First-principles data

| compound | space group | functional | cell volume V (12 atoms) [Å³] | volume per atom [Å³] |
|---|---|---|---|---|
| NbGaO4 | Cmmm, no. 65 | r2SCAN meta-GGA | 130.6 | 10.88 |